Computed values

hafnium titanium platinum antimonide (Hf2TiPt4Sb4) in No. 121
functional: DFT (r2SCAN)
vibrational free energy (50 K): 26 meV/atom
vibrational free energy (100 K): 21 meV/atom
vibrational free energy (200 K): 0.0 meV/atom
vibrational free energy (298 K): -33 meV/atom
vibrational free energy (600 K): -178 meV/atom
vibrational free energy (1000 K): -430 meV/atom

non-crystalline Nb0.51Ti0.49O2.255
functional: r2SCAN+rVV10
remark: a learned potential made the glass
harmonic heat capacity (500 K): 0.667 J/(g K)
harmonic heat capacity (600 K): 0.692 J/(g K)

copper iron selenide (CuFe2Se4) in No. 227
functional: DFT (r2SCAN)
field gradient Vzz (Se): 2.93 ×10²¹ V/m²
field gradient's asymmetry (Se): 0.80

palladium vanadium sulfide (PdV3S6) in No. 2
functional: DFT (r2SCAN)
log moment slope with log volume: 0.92
hydrostatic bulk modulus: 61.6 GPa

manganese indium zirconium selenide (MnIn2Zr2Se6) in No. 12
functional: r2SCAN+rVV10
calculated band gap: 0.17 eV

Ba6ZnMn2Cl6F12 in No. 147
functional: r2SCAN+U
energy above hull: 0.0 meV/atom
density: 4.63 g/cm³

amorphous Hf2Y2O7 on GaN
functional: DFT (r2SCAN)
remark: a learned potential made the glass
insulator density: 7.04 g/cm³
insulator's optical permittivity: 3.93

PdSeO4 in No. 15
functional: DFT (r2SCAN)
remark: doubtful: it relaxed to a cell whose proportions differ from the given one's by over 8%
volume: 15.4 Å³ per atom

yttrium palladium antimonide (Y2Pd6Sb3) in No. 189
functional: DFT (r2SCAN)
formation energy: -0.72 eV per atom

YZr2Al6 in P6/mmm
functional: HISS
remark: without LO-TO splitting
highest zone-center phonon frequency: 441 cm⁻¹

amorphous Al56B44 oxynitride with 31% N
functional: r2SCAN+rVV10
remark: a learned potential made the glass
density: 2.723 g/cm³
Young's modulus: 142.933 GPa
mean coordination of the cations: 3.812
mean bond length: 1.688 Å
formation energy: -2.312 eV/atom

Hf-Fe-Al compound Hf2FeAl in No. 123
functional: DFT (r2SCAN)
absorption of a small sphere in water (400 to 700 nm): 9.4 μm²/μm³
absorption of a small sphere in water (700 to 1350 nm): 4.7 μm²/μm³

Y4InTe2Se in No. 10
functional: r2SCAN+rVV10
states at Fermi level with spin-orbit coupling: 0.42 per eV per atom

Ir-Ru compound Ir3Ru4 in No. 44
functional: DFT (PBEsol)
volume: 13.6 Å³ per atom

B3PAsSb in No. 44, at 6 GPa
functional: PET-MAD-S 1.6 (machine-learned potential)
volume: 13.7 Å³ per atom

CaTiTeO6 in P312
functional: DFT (r2SCAN)
volume: 12.8 Å³ per atom

BaRhCu2 in R-3m
functional: r2SCAN+SOC
density of states within about 0.2 eV of the Fermi level: 0.485 states/eV per atom
mean Fermi velocity: 5.008 10⁵ m/s

monazite CePO4
functional: r2SCANh
calculated band gap: 2.97 eV

Ta2ZnBrCl5 in No. 8
functional: r2SCAN+D3(BJ)
remark: doubtful: the average over energy may be far from the value at the Fermi level itself, and can even change the other way
density of states within about 0.4 eV of the Fermi level: 0.236 states/eV per atom

Na3Mg6Sc(PO4)6 in No. 167
functional: hybrid DFT (HSE06)
calculated least direct gap: 6.47 eV

BaCu3Se3 in Pm-3n
functional: DFT (r2SCAN)
colour CIELAB (L*): 53
colour CIELAB (a*): -4
colour CIELAB (b*): -16
colour CIELAB (C*): 17

La-Pt-Au compound LaPt4Au in No. 216
functional: DFT (r2SCAN)
elastic constant (C11): 246 GPa
elastic constant (C12): 141 GPa
elastic constant (C44): 76.7 GPa

Li-Ca-Hg compound LiCaHg in No. 63
functional: DFT (r2SCAN)
unscreened plasma energy of free electrons: 3.89 eV
least unscreened plasma energy over polarisations: 2.81 eV
lowest plasmon: 4.03 eV
width of clear window above plasmon: 0.05 eV
plasmonic quality −ε1/ε2 at 633 nm: 1.3
sunlight absorbed by an opaque piece: 24 %

barium titanium oxide (BaTiO3) in No. 15
functional: DFT (PBEsol)
formation energy: -3.10 eV per atom
expt.: BaTiO3 (P4mm): formation enthalpy -1659.8 kJ/mol (298 K)